Calculated properties

When LaZnAsO (space group R-3m) is calculated with r2SCAN meta-GGA, the root-mean-square displacement of La along one axis at 298 K is 0.072 Å, the root-mean-square displacement of Zn along one axis at 298 K is 0.100 Å, the root-mean-square displacement of As along one axis at 298 K is 0.082 Å and the root-mean-square displacement of O along one axis at 298 K is 0.087 Å.